Simulation summary

We ran r2SCAN meta-GGA on ZnSc6S5 (space group #12) and found that its width of hyperbolic range is 0.00 eV and its mean interband ε2 from 800 to 2500 nm is 26.
When AgIn2Ga (space group #38) is calculated with r2SCAN meta-GGA, the width of hyperbolic range is 0.00 eV and the mean interband ε2 from 800 to 2500 nm is 61.
When YCuAl2 (space group #63) is calculated with r2SCAN meta-GGA, the width of hyperbolic range is 0.00 eV and the mean interband ε2 from 800 to 2500 nm is 26.
We ran r2SCAN meta-GGA on ZrPtZn (space group #63) and found that its width of hyperbolic range is 0.00 eV and its mean interband ε2 from 800 to 2500 nm is 30.
We ran r2SCAN meta-GGA on Ti4RhPd (space group #65) and found that its width of hyperbolic range is 0.00 eV and its mean interband ε2 from 800 to 2500 nm is 40.
When La3In4Si (space group #140) is calculated with r2SCAN meta-GGA, the width of hyperbolic range is 0.00 eV and the mean interband ε2 from 800 to 2500 nm is 41.
When Ca4Pt3 (space group #166) is calculated with r2SCAN meta-GGA, the width of hyperbolic range is 0.00 eV and the mean interband ε2 from 800 to 2500 nm is 30.
When Sc2Pd2Si (space group #15) is calculated with r2SCAN meta-GGA, the width of hyperbolic range is 0.00 eV and the mean interband ε2 from 800 to 2500 nm is 39.
When Ti5CN4 (space group Immm) is calculated with r2SCAN meta-GGA, the width of hyperbolic range is 0.00 eV and the mean interband ε2 from 800 to 2500 nm is 9.5.
When Ni2CuIn (space group #59) is calculated with r2SCAN meta-GGA, the width of hyperbolic range is 0.00 eV and the mean interband ε2 from 800 to 2500 nm is 24.
When Ba2Mg4AgIn3 (space group #115) is calculated with r2SCAN meta-GGA, the width of hyperbolic range is 0.00 eV and the mean interband ε2 from 800 to 2500 nm is 34.
We ran r2SCAN meta-GGA on Sr3MgPd8 (space group #160) and found that its width of hyperbolic range is 0.00 eV and its mean interband ε2 from 800 to 2500 nm is 33.